At the PBEsol level, SrHg5Bi4 in P-3m1 shows a cell volume of 303.7 Å³, a number of formula units Z of 1 and a volume per atom of 30.37 Å³.

At the rev-vdW-DF2 level, indium bismuthide in P4/nmm shows a cell volume (4 atoms) of 121.6 Å³.